Q: What does B3PW91 give for BiCa2SbO6 (R-3, no. 148)?
A: The onset energy of strong light absorption (abs. coeff. 10/μm) is 4.609 eV, the spectral reflectance at 589 nm is 12.19 %, the RI at 589 nm is 2.073, the extinction coefficient k at 589 nm is 0.000, the RI at 193 nm is 2.591 and the extinction coefficient k at 193 nm is 1.184.

Task: estimate the PBEsol result for CsICl6 (R-3, no. 148).
Answer: onset energy of strong light absorption (abs. coeff. 10/μm) 2.509 eV, spectral reflectance at 589 nm 22.63 %, RI at 589 nm 2.815, extinction coefficient k at 589 nm 0.000, RI at 193 nm 1.353 and extinction coefficient k at 193 nm 0.001

Task: estimate the B3PW91 result for GaAlSTeSe (P1).
Answer: onset energy of strong light absorption (abs. coeff. 10/μm) 3.667 eV, spectral reflectance at 589 nm 19.58 %, RI at 589 nm 2.587, extinction coefficient k at 589 nm 0.000, RI at 193 nm 2.712 and extinction coefficient k at 193 nm 2.090

Task: estimate the mBEEF result for Ag4Si2TeSSe4 (Cm, no. 8) (1:1 superlattice).
Answer: onset energy of strong light absorption (abs. coeff. 10/μm) 2.245 eV, spectral reflectance at 589 nm 27.89 %, RI at 589 nm 3.211, extinction coefficient k at 589 nm 0.282, RI at 193 nm 2.055 and extinction coefficient k at 193 nm 1.552